Calculated properties

Sr2Cu2Ga (space group Immm) | r²SCAN | unit-cell volume (Z = 2) 241.7 Å³
Ba2AlVO6 (space group Fm-3m) | AM05 | conventional cell volume 473.6 Å³ | number of formula units Z 4
TlY2Sc6Se3S9 (space group P-3m1) | r²SCAN | unit cell volume (Z = 1) 550.6 Å³ | volume per atom 26.22 Å³
NaNi2S3 (space group R-3m) | r²SCAN | unit cell volume (hexagonal axes, 36 atoms) 651.6 Å³
spinel ZnCr2O4 | vdW-DF-cx | volume of the unit cell (56 atoms) 570.6 Å³
LaNiCu4 (space group P-6m2) | r²SCAN | volume of the conventional unit cell 90.54 Å³ | number of formula units Z 1 | volume per atom 15.09 Å³
Al2SbAs (space group P-4m2) | PBE+D3 | cell volume V 104.8 Å³ | number of formula units Z 1
Ti4SnB4S (space group R3m) | r²SCAN | cell volume V (hexagonal axes, 30 atoms) 357.9 Å³
NiCu2Al (space group F-43m) | r²SCAN | volume of the unit cell 186.4 Å³ | number of formula units Z 4
BaMg2Cu3 (space group P4/mmm) | HSE | volume of the unit cell 122.4 Å³ | number of formula units Z 1 | volume per atom 20.40 Å³
BaAu2P4 (space group Fddd) | HSE | unit cell volume 1311 Å³ | number of atoms in the cell 56
PbZnSe2 (space group I4/mcm) | r²SCAN | cell volume V (16 atoms) 378.4 Å³